Simulation summary

Q: What does r2SCAN give for KCu₇S₄ [P1, no. 1]?
A: The density is 5.21 g/cm³, the energy above competing phases is 27 meV/atom and the cohesive energy is 3.71 eV/atom.

Task: estimate the r2SCAN result for Hf₃PbC₂ [P6₃/mmc, no. 194].
Answer: net magnetic moment 0.00 μB/atom

Task: estimate the r2SCAN+SOC result for CuGe₂P₃ [Cc, no. 9] (remark: The undoped crystal's own electrons and holes change the coefficient by 10 μV/K or more up to 10¹⁸ per cm³ at 300 K, up to 10¹⁹ at 600 K and up to 10²⁰ at 900 K, and the second set's often at heavier doping and lower temperature too. Those values, of which some even have their sign reversed, hang on the gap, and on giving electrons and holes the same relaxation time. r2SCAN usually makes a gap too narrow. HSE06 gives these bands a gap of 0.64 eV).
Answer: undoped Seebeck coefficient with scattering by density of states (300 K) -160 μV/K, undoped Seebeck coefficient with scattering by density of states (600 K) -121 μV/K and undoped Seebeck coefficient with scattering by density of states (900 K) -89 μV/K

Q: What does r2SCAN+rVV10 give for a film of tetragonal TiAl(110) on monoclinic Al₂O₃(100)?
A: The shortest distance across is 2.22 Å and the interface dipole is 1.27 eV.

Task: estimate the r2SCAN result for the neutral Vac_S defect in ordered Mg₀.₅Cd₀.₅S [R3m, no. 160] (3a site (0, 0, 0.88), S-rich conditions).
Answer: unrelaxed formation energy 3.92 eV and change of net moment 0.0 μB

Q: What does r2SCAN give for ordered Mg₀.₅Zn₀.₅S [Pna2₁, no. 33]?
A: The refractive indices for light polarised (along a) is 2.115, the refractive indices for light polarised (along b) is 2.109 and the refractive indices for light polarised (along c) is 2.131.

Task: estimate the MACE-MPA-0 (machine-learned potential) result for the Y₃PtAu₂In₃ (101̄0) surface [P6̄2m, no. 189] (film thickness 13.3 Å).
Answer: surface energy 1.06 J/m2

Q: What does r2SCAN+U give for CuCoCrO₄ [P4₁22, no. 91]?
A: The volume is 10.2 Å³/atom.

Q: What does r2SCAN give for Zr₃IrS [Cmcm, no. 63]?
A: The field gradient Vzz (S) is 1.18 ×10²¹ V/m², the field gradient's asymmetry (S) is 0.33, the quadrupole coupling size (S) is 1.97 MHz and the highest NQR line (S) is 1.00 MHz.

Task: estimate the r2SCAN result for Co₇B₃ [P6₃mc, no. 186].
Answer: bulk modulus 252 GPa

Task: estimate the r2SCAN result for Mg₃HfTi₂Ir₃Al₃ [Imm2, no. 44] (remark: doubtful).
Answer: hole mass (harmonic mean over directions) 0.745 m_e

Task: estimate the r2SCAN+U result for ZnW2O6 [Cc].
Answer: volume 11.8 Å³/atom

Experimentally, TiB (Pnma) has a formation enthalpy of -0.8665 eV/atom (SHS calorimetry).
Task: estimate the revPBE result for TiB [Pnma, no. 62].
Answer: formation energy -0.83 eV/atom

Q: What does r2SCAN give for Pt₃Zn₅Sn₂ [P6₃/mmc, no. 194]?
A: The density is 11.20 g/cm³, the energy above competing phases is 183 meV/atom, the cohesive energy is 3.39 eV/atom and the states at Fermi level is 0.29 per eV per atom.

Q: What does HSE06 give for the Al_Sn defect in spinel Sn₃N₄ [Fd3̄m, no. 227] (on the 16d position, fractional coordinates 0.5, 0.5, 0.5) (remark: further charges may be stable)?
A: The transition level above valence band (0/-1) is 0.25 eV and the transition level below conduction band (0/-1) is 1.38 eV.

Q: What does r2SCAN+rVV10 give for C₁₄H₁₃N₃O₆ [P2₁, no. 4]?
A: The electrons per atom (filled shells, N 2p) is 2.6 and the band centre from the valence band top (filled shells, N 2p) is -7.39 eV.

Task: estimate the r2SCAN result for La₂RhPt [P2₁/m, no. 11].
Answer: unscreened plasma energy of free electrons 4.51 eV, least unscreened plasma energy over polarisations 4.00 eV, lowest plasmon 10.72 eV, sunlight absorbed by an opaque piece 45 %, daylight through a 10 nm film 19 % and width of hyperbolic range 0.00 eV

Q: What does PBEsol give for BaSr₃Rh₂H₁₀ [Pmm2, no. 25]?
A: The hole mass (harmonic mean over directions) is 1.413 m_e and the energy of mixing from Sr2RhH5 and Ba2RhH5 in the I4mm structure is 7.078 meV/atom.

Q: What does PET-OMat-S (machine-learned potential) give for Ag₂PbSTe₂ [Cmc2₁, no. 36]?
A: The lowest optical phonon at the zone centre (negative if imaginary) is 23.74 cm⁻¹.

Task: estimate the r2SCAN+D4 result for HfTe₃ [P2₁/m, no. 11].
Answer: volume 29.5 Å³/atom

Task: estimate the r2SCAN result for ScPd14Te [P4/mmm].
Answer: mean interband ε2 from 800 to 2500 nm 56

Q: What does r2SCAN give for Sr₃Au₂Ga₃ [Cmcm, no. 63]?
A: The resistivity times mean free path along worst axis is 37.3 ×10⁻¹⁶ Ω m².

Q: What does r2SCAN give for V₈Cr₂Co [C2/m, no. 12]?
A: The net magnetic moment is 0.00 μB/atom.

Task: estimate the r2SCAN+U shifted to the HSE06 gap result for CdV₂(P₂O₇)₂ [P1̄, no. 2].
Answer: refractive index at long wavelengths 1.73, electronic permittivity 2.98, refractive index at 589 nm 1.75, birefringence at long wavelengths 0.079, birefringence at 589 nm 0.089 and Abbe number 37